Computed values

Formula  Symmetry  Theory  Modulus of rigidity (G) [GPa]  E-modulus [GPa]
Mn<sub>6</sub>W<sub>2</sub>O<sub>9</sub>  P-31m  r2SCAN+U  59  155